DFT results

[PBE0] double perovskite Ba2CaWO6 [Fm-3m, No. 225]: cell volume (Z = 4) = 591.6 Å³, volume per atom = 14.79 Å³
[PBE0] KCO2F [Pnma, No. 62]: cell volume = 331.8 Å³, number of atoms in the cell = 20
[DFT-PBEsol] ScInGa2B4N8 [C2]: cell volume (32 atoms) = 280.9 Å³
[r²SCAN+rVV10] SnZnSi2O6 [R3, No. 146]: cell volume (hexagonal axes) = 377.5 Å³, number of atoms in the cell = 30
[r²SCAN+rVV10] TlAgCd2Se4 [Cm]: cell volume = 456.5 Å³, number of atoms in the cell = 16
[rev-vdW-DF2] LiH3N3C3Se3Cl [R3m, No. 160]: cell volume (hexagonal axes) = 754.5 Å³, number of formula units Z = 3
[PET-MAD-S 1.6 (machine-learned potential)] PdNiSi2 [P21/m]: cell volume = 107.1 Å³, number of atoms in the cell = 8
[optB86b-vdW] In2SeS [R3m, No. 160]: cell volume (hexagonal axes) = 337.3 Å³, number of formula units Z = 3, volume per atom = 28.11 Å³
[PET-OMAD-S (machine-learned potential)] Sc2CuAl3 [P3m1, No. 156]: cell volume = 104.5 Å³, number of atoms in the cell = 6
[PET-OMat-S (machine-learned potential)] cubic SrF2 [Fm-3m, No. 225]: cell volume (Z = 4) = 201.8 Å³, volume per atom = 16.82 Å³
[DFT-HSE06] Ca2Si3O8 [C2/m, No. 12]: cell volume (Z = 2) = 270.0 Å³, volume per atom = 10.38 Å³
[DFT-r2SCAN] NaTl2AlF6 [Fm-3m]: cell volume (40 atoms) = 573.7 Å³, volume per atom = 14.34 Å³
[rev-vdW-DF2] ClF [P21/c]: cell volume (8 atoms) = 148.8 Å³
[DFT-r2SCAN] V4Ru5Ga [P4/mmm, No. 123]: cell volume (10 atoms) = 134.1 Å³
[r²SCAN+rVV10] CsSi [I-4, No. 82]: cell volume = 633.0 Å³, number of formula units Z = 8, volume per atom = 39.56 Å³
[DFT-r2SCAN] YSc2Ge4 [Immm]: cell volume = 279.5 Å³, number of formula units Z = 2
[rev-vdW-DF2] GeO [P4/nmm, No. 129]: cell volume = 57.06 Å³, number of formula units Z = 2
[r²SCAN+SOC] PdPtAgS3 [C2/m, No. 12]: cell volume (24 atoms) = 447.4 Å³, volume per atom = 18.64 Å³
[r²SCAN+rVV10] Zr2TeSe2 [Immm, No. 71]: cell volume (10 atoms) = 248.5 Å³, volume per atom = 24.85 Å³
[r²SCAN+D3(BJ)-ATM] Zr2TaC2 [C2/c, No. 15]: cell volume (Z = 4) = 293.4 Å³, volume per atom = 14.67 Å³
[r²SCAN+D3(BJ)] Pd4AgGaP [P4/mmm, No. 123]: cell volume = 104.3 Å³, number of formula units Z = 1, volume per atom = 14.90 Å³
[PET-MAD-S 1.6 (machine-learned potential)] Hf3ZrPt4Al2Bi2 [C2, No. 5]: cell volume (24 atoms) = 509.3 Å³, volume per atom = 21.22 Å³
[r²SCAN+SOC] Y3Hf2ZrP6 [C2/m, No. 12]: cell volume (24 atoms) = 484.0 Å³
[MACE-MPA-0 (machine-learned potential)] Ta5Nb3Co8 [Cm, No. 8]: cell volume = 457.9 Å³, number of formula units Z = 2